Computed values

crystal; symmetry; method; result
In3Al2P5; C2/m; DFT-r2SCAN; "conventional cell volume 377.6 Å³; number of formula units Z 2"
InAl2Sb3; P3m1; PET-OMAD-S (machine-learned potential); unit cell volume (Z = 1) 185.0 Å³
tetragonal WSi2; I4/mmm; CHGNet 0.3.0 (machine-learned potential); unit cell volume (Z = 2) 81.76 Å³
MgTiF6; R-3; SCAN; cell volume V (hexagonal axes, 24 atoms) 309.4 Å³